{"formula": "Mo₂YRbO₈", "sg": "#164", "xc": "r2SCAN", "EFG Vzz (Rb) [×10²¹ V/m²]": -4.19, "Rb-site field-gradient asymmetry parameter": 0.00, "Rb quadrupolar coupling constant CQ (absolute value) [MHz]": 13.5, "highest NQR transition frequency for Rb [MHz]": 6.76, "EFG Vzz (Y) [×10²¹ V/m²]": -4.30, "Y-site field-gradient asymmetry parameter": 0.00}
{"formula": "AgInGa2", "sg": "C2/m", "xc": "r2SCAN", "EFG Vzz (Ag) [×10²¹ V/m²]": -5.53, "Ag-site field-gradient asymmetry parameter": 0.15, "EFG Vzz (In) [×10²¹ V/m²]": -8.92, "In-site field-gradient asymmetry parameter": 0.51, "In quadrupolar coupling constant CQ (absolute value) [MHz]": 167, "highest NQR transition frequency for In [MHz]": 27.2}
{"formula": "UPbK₂Te₄", "sg": "#10", "xc": "r2SCAN+rVV10", "EFG Vzz (Pb) [×10²¹ V/m²]": 4.33, "Pb-site field-gradient asymmetry parameter": 0.44}
{"formula": "Nb6CoGa", "sg": "Pm-3", "xc": "r2SCAN", "EFG Vzz (Nb) [×10²¹ V/m²]": 13.7, "Nb-site field-gradient asymmetry parameter": 0.41, "Nb quadrupolar coupling constant CQ (absolute value) [MHz]": 106, "highest NQR transition frequency for Nb [MHz]": 17.4, "EFG Vzz (Co) [×10²¹ V/m²]": 0.67, "Co-site field-gradient asymmetry parameter": 0.64}
{"formula": "FrAs4O6I", "sg": "P6/mmm", "xc": "r2SCAN+rVV10", "EFG Vzz (O) [×10²¹ V/m²]": 10.5, "O-site field-gradient asymmetry parameter": 0.86, "O quadrupolar coupling constant CQ (absolute value) [MHz]": 6.50, "highest NQR transition frequency for O [MHz]": 1.76, "EFG Vzz (I) [×10²¹ V/m²]": 2.68, "I-site field-gradient asymmetry parameter": 0.00}
{"formula": "Ba₂GeSb₂", "sg": "#14", "xc": "r2SCAN+rVV10", "EFG Vzz (Ge) [×10²¹ V/m²]": 8.28, "Ge-site field-gradient asymmetry parameter": 0.64, "Ge quadrupolar coupling constant CQ (absolute value) [MHz]": 39.3, "highest NQR transition frequency for Ge [MHz]": 6.32}
{"formula": "Al₃HfSc₄", "sg": "#123", "xc": "r2SCAN", "EFG Vzz (Hf) [×10²¹ V/m²]": 11.8, "Hf-site field-gradient asymmetry parameter": 0.00, "Hf quadrupolar coupling constant CQ (absolute value) [MHz]": 961, "highest NQR transition frequency for Hf [MHz]": 206}
{"formula": "Pd₃Y₂Ge₅", "sg": "#72", "xc": "r2SCAN", "EFG Vzz (Y) [×10²¹ V/m²]": -2.81, "Y-site field-gradient asymmetry parameter": 0.12}
{"formula": "MnBa₂P₂", "sg": "#72", "xc": "r2SCAN+rVV10", "EFG Vzz (Ba) [×10²¹ V/m²]": -5.46, "Ba-site field-gradient asymmetry parameter": 0.11, "Ba quadrupolar coupling constant CQ (absolute value) [MHz]": 31.1, "highest NQR transition frequency for Ba [MHz]": 15.6, "EFG Vzz (Mn) [×10²¹ V/m²]": -1.16, "Mn-site field-gradient asymmetry parameter": 0.32}
{"formula": "In₂CaO₄", "sg": "#227", "xc": "r2SCAN", "EFG Vzz (Ca) [×10²¹ V/m²]": 0.00, "EFG Vzz (In) [×10²¹ V/m²]": -6.19, "In-site field-gradient asymmetry parameter": 0.00, "In quadrupolar coupling constant CQ (absolute value) [MHz]": 116, "highest NQR transition frequency for In [MHz]": 19.3, "EFG Vzz (O) [×10²¹ V/m²]": -3.62}
{"formula": "CuPd₆Mo", "sg": "#123", "xc": "r2SCAN", "EFG Vzz (Mo) [×10²¹ V/m²]": -3.37, "Mo-site field-gradient asymmetry parameter": 0.00, "Mo quadrupolar coupling constant CQ (absolute value) [MHz]": 1.79, "highest NQR transition frequency for Mo [MHz]": 0.537, "EFG Vzz (Cu) [×10²¹ V/m²]": 0.95, "Cu-site field-gradient asymmetry parameter": 0.00}
{"formula": "SnFeLa₄", "sg": "#2", "xc": "r2SCAN", "EFG Vzz (Fe) [×10²¹ V/m²]": 1.13, "Fe-site field-gradient asymmetry parameter": 0.88, "EFG Vzz (Sn) [×10²¹ V/m²]": 7.22, "Sn-site field-gradient asymmetry parameter": 0.87}